* Ag3Al2Cu3 [R-3m, No. 166]: PBEsol unit cell volume (hexagonal axes, Z = 3) 339.6 Å³
* layered LiCoO2 [R-3m]: r2SCAN conventional cell volume (hexagonal axes) 96.78 Å³, number of atoms in the cell 12